Simulation summary

| Crystal | Space group | Theory | Result |
|---|---|---|---|
| C32H16CuF12N8Sb2 | P-1, #2 | r²SCAN+rVV10 | unit cell volume (Z = 1) 777.4 Å³ |
| MgSc3GeN5 | Pm, #6 | r2SCAN | unit-cell volume (Z = 8) 916.8 Å³ |
| MoWPt8 | P4/m | PBEsol | unit cell volume 149.7 Å³; number of formula units Z 1 |
| Sn3Ge2C | I-4m2, #119 | PBEsol | unit cell volume (12 atoms) 286.3 Å³ |
| Li (lithium) | Im-3m, #229 | AM05 | unit cell volume (2 atoms) 40.31 Å³; volume per atom 20.16 Å³ |
| SiO2 (silica) | Ama2, #40 | PBEsol+D3(BJ) | unit-cell volume (24 atoms) 351.4 Å³; volume per atom 14.64 Å³ |
| Ac2Pt3Si | P6/mmm, #191 | PBEsol | cell volume V (Z = 2) 280.4 Å³ |
| K4TaBiSb2O12 | I4/mmm, #139 | PBE | cell volume (Z = 2) 542.5 Å³; volume per atom 13.56 Å³ |
| Ni2CuIn | I4/mmm, #139 | r2SCAN | volume of the unit cell 103.2 Å³; number of formula units Z 2; volume per atom 12.90 Å³ |
| Na2ScSbSe3S | Pm, #6 | PET-OMat-S+D3(BJ) (machine-learned potential) | unit-cell volume (Z = 1) 183.6 Å³ |
| YbCuAl2 | R-3m, #166 | r2SCAN | conventional cell volume (hexagonal axes, Z = 9) 638.3 Å³; volume per atom 17.73 Å³ |
| RbAg2Cl3 | Immm, #71 | r2SCAN | unit cell volume (12 atoms) 320.8 Å³; volume per atom 26.73 Å³ |
| Ni2MnIn | Fm-3m | PBE | unit cell volume 221.5 Å³; number of atoms in the cell 16 |
| cubic K2LiAlH6 | - | PBE | unit cell volume (40 atoms) 480.4 Å³; volume per atom 12.01 Å³ |
| WSi2 | Pnma | PET-OMat-S (machine-learned potential) | unit cell volume 171.9 Å³; number of atoms in the cell 12 |
| FePtSi2 | Pmn21, #31 | r2SCAN | cell volume V 216.8 Å³; number of atoms in the cell 16 |
| In2Ga2As2BiSb | Pm, #6 | r²SCAN+D3(BJ)-ATM | unit cell volume 232.7 Å³; number of atoms in the cell 8 |
| Ga2AlTe3 | C2/m, #12 | r²SCAN+rVV10 | unit cell volume (Z = 4) 739.0 Å³ |
| Rh2ZnAl | Fm-3m, #225 | HISS | unit-cell volume 208.6 Å³; number of formula units Z 4 |
| NaCeIn2I6 | R3, #146 | r²SCAN+U | conventional cell volume (hexagonal axes) 1353 Å³; number of formula units Z 3; volume per atom 45.10 Å³ |
| InBSb2 | R3m, #160 | LDA | unit cell volume (hexagonal axes) 300.8 Å³; number of formula units Z 3 |
| ordered Sn0.6Ge0.2Si0.2 | R3m, #160 | SevenNet-l3i5 (machine-learned potential) | volume of the unit cell (hexagonal axes, 30 atoms) 898.0 Å³ |
| La4Ti5Si4O22 | C2/m, #12 | r²SCAN+U | unit cell volume (Z = 2) 855.4 Å³ |
| PdPt2Si4 | R-3m, #166 | PBEsol | cell volume V (hexagonal axes, Z = 3) 331.1 Å³ |